DFT results

zinc-blende CoO (F-43m)
functional: HSE06
cell volume: 94.72 Å³
number of atoms in the cell: 8
volume per atom: 11.84 Å³

trigonal C2 Hf1 Si1 (P3m1)
functional: PBEsol
cell volume (8 atoms): 103.6 Å³

BaSrHfSnO6 (F-43m)
functional: LAK
cell volume: 567.9 Å³
number of formula units Z: 4

trigonal K1 N1 O2 Zr2 (P-3m1)
functional: r²SCAN
cell volume (6 atoms): 80.94 Å³
volume per atom: 13.49 Å³

L12 DyAl3
functional: SevenNet-l3i5 (machine-learned potential)
cell volume: 77.24 Å³
number of atoms in the cell: 4

L12 Pd3Sn (Pm-3m)
functional: PBEsol
cell volume (Z = 1): 62.79 Å³
volume per atom: 15.70 Å³

orthorhombic La1 O3 Rh1 (Pnma)
functional: r2SCANh
cell volume (Z = 4): 248.4 Å³

triclinic P3 Ru1 (P-1)
functional: r²SCAN
cell volume (Z = 4): 245.1 Å³

trigonal Al2 B1 N6 Sc3 (P3m1)
functional: PET-MAD-S 1.6 (machine-learned potential)
cell volume: 140.9 Å³
number of formula units Z: 1

tetragonal ordered BaHg0.5Mg0.5O2 (P4/mmm)
functional: PET-OMat-S (machine-learned potential)
cell volume (8 atoms): 155.1 Å³
volume per atom: 19.38 Å³

orthorhombic Bi1 Li9 Sb2 (Immm)
functional: PBEsol
cell volume (Z = 2): 420.0 Å³

NaCl-type NaI
functional: LDA
cell volume (Z = 4): 245.0 Å³